formula	space group	system	method	remark	result
Ti$_2$Ni$_2$GaSb	I-42d, #122	(101)-oriented surface, top layer half a layer of Ni, then TiSb, Ni and TiGa, from the bulk band edges	r²SCAN	-	surface electron affinity 3.87 eV
CaCrAl$_{11}$	C2/m, #12	-	r²SCAN	-	resistivity times mean free path along worst axis 28.0 ×10⁻¹⁶ Ω m²
AgGeSiP$_3$	Cm, #8	hole carriers	r²SCAN + SOC	The undoped crystal's own electrons and holes change the coefficient by 10 μV/K or more up to 10²⁰ per cm³ at 300 K, up to 10²⁰ at 600 K and up to 10²⁰ at 900 K, and the second set's often at heavier doping and lower temperature too. Those values, of which some even have their sign reversed, hang on the overlap, and on giving electrons and holes the same relaxation time. r2SCAN can close a real gap. HSE06 gives these bands a gap of 0.31 eV	Seebeck coefficient at 600 K (doping 1e+18 per cm³) -50 μV/K; Seebeck coefficient at 600 K (doping 1e+19 per cm³) -41 μV/K; Seebeck coefficient at 600 K (doping 1e+20 per cm³) 39 μV/K; Seebeck coefficient at 600 K (doping 1e+21 per cm³) 47 μV/K
Cs2Li2CdCl6	C2/m	-	r²SCAN+rVV10	-	electron mass (at 6° from the normal to the ab plane) 0.41 m_e; electron mass (along b) 0.49 m_e; electron mass (at 6° from a) 0.80 m_e
In$_2$AlAs$_3$	I-4m2, #119	-	r²SCAN+rVV10	-	mean phonon frequency (In) 124 cm-1; mean phonon frequency (Al) 286 cm-1; mean phonon frequency (As) 175 cm-1
Sc2IrAgC	P4/mmm	-	r²SCAN	-	states at Fermi level with spin-orbit coupling 0.19 per eV per atom
C6H8O4	P1	at 2 GPa	r²SCAN	-	calculated smallest direct gap 3.558 eV
MgCdTe$_2$	I-42d, #122	-	r²SCAN and r²SCAN+rVV10	signs depend on the cell's orientation	electrons' part of the Pockels coefficient (r63) -3.15 pm/V; electrons' part of the Pockels coefficient (r41) -3.14 pm/V
Sr2NiOsO6	R-3	-	r²SCAN+U	-	magnetisation 0.38 T; spin polarisation at Fermi level 100 %
Ca$_5$VN$_5$	Pbcm, #57	-	r²SCAN	-	elastic constant (C44) 58.1 GPa; elastic constant (C55) 56.8 GPa; elastic constant (C66) 39.8 GPa
ErMn$_6$Sn$_6$	P6/mmm, #191	(10-13)-oriented surface	r²SCAN	perhaps lowered by a distortion	surface energy 1.03 J/m²
Ca3MgTe4	I4/mmm	-	r²SCAN+rVV10	-	net magnetic moment 0.00 μB per atom